Simulation summary

[r2SCAN] Y4RuGe8 (Pmm2): unit cell volume (Z = 1) = 270.3 Å³, volume per atom = 20.79 Å³
[PBE] barium titanium hafnium oxide (BaTi₂HfO₆) (R32): unit cell volume (hexagonal axes) = 375.1 Å³, number of formula units Z = 3
[r2SCAN] La2Th2Ge3 (I213): unit cell volume = 784.3 Å³, number of atoms in the cell = 28
[r2SCAN+rVV10] lanthanum scandate (LaScO₃) (R3̄c): unit cell volume (hexagonal axes, Z = 6) = 395.1 Å³
[rev-vdW-DF2] cesium tin phosphide (CsSnP) (P6₃mc): unit cell volume (Z = 2) = 200.8 Å³, volume per atom = 33.46 Å³
[PBE] Ga₂B₃N₄P (Imm2): unit cell volume (20 atoms) = 185.3 Å³, volume per atom = 9.265 Å³
[HSE06] rubidium sodium thallium iodide (RbNa₂Tl₃I₆) (C2/m): unit cell volume = 1019 Å³, number of atoms in the cell = 24
[r2SCAN] PtInGa intermetallic (P4/nmm): unit cell volume = 117.7 Å³, number of formula units Z = 2, volume per atom = 19.61 Å³
[r2SCAN+U+rVV10] nickel tin oxide (NiSn₂O₅) (Pm): unit cell volume (80 atoms) = 907.2 Å³
[PET-MAD-S 1.6 (machine-learned potential)] ordered CdSe₀.₅Te₀.₅ (C2/m): unit cell volume (16 atoms) = 411.6 Å³, volume per atom = 25.72 Å³
[PBEsol] Au4AgAl (C2/m): unit cell volume (12 atoms) = 198.6 Å³
[rVV10] Ti₂ZrSe₂Te₄ (P3m1): unit cell volume = 252.8 Å³, number of formula units Z = 1